Computed values

Sc3SbPO [P21/m] / r²SCAN / Vzz(O): 0.53 ×10²¹ V/m² / η of the EFG at O: 0.75 / absolute value of the nuclear quadrupole coupling constant of oxygen: 0.325 MHz / highest O NQR frequency: 0.090 MHz
Ga4Ca [I4/mmm, #139] / r²SCAN / Vzz(Ca): 0.80 ×10²¹ V/m² / η of the EFG at Ca: 0.00 / absolute value of the nuclear quadrupole coupling constant of calcium: 0.786 MHz / highest Ca NQR frequency: 0.168 MHz